Computed values

Crystal, Symmetry, Theory, Result
Ta₃Nb₂Ru intermetallic, C2/m, r²SCAN, volume of the conventional unit cell (12 atoms) 206.0 Å³
potassium niobium oxide (K₂Nb₅O₈), P4/mmm, r²SCAN, volume of the conventional unit cell (30 atoms) 411.6 Å³
potassium sodium copper oxide (KNa₂CuO₂), I4/mmm, PET-MAD-S 1.6+D3(BJ) (machine-learned potential), volume of the conventional unit cell (Z = 2) 190.6 Å³
bismuth scandium molybdenum oxide (Bi₃ScMo₂O₁₂), C2/c, r²SCAN, volume of the conventional unit cell 1017 Å³; number of atoms in the cell 72
Mn2Ga6P, Cmm2, r²SCAN, volume of the conventional unit cell (Z = 16) 2523 Å³
CuAl₂O₄ spinel, -, revPBE, volume of the conventional unit cell (56 atoms) 555.0 Å³
KBa intermetallic, P-6m2, GGA-PBE, volume of the conventional unit cell (2 atoms) 137.5 Å³
BaCuSn₂ intermetallic, Cmcm, r2SCAN+rVV10, volume of the conventional unit cell (16 atoms) 430.1 Å³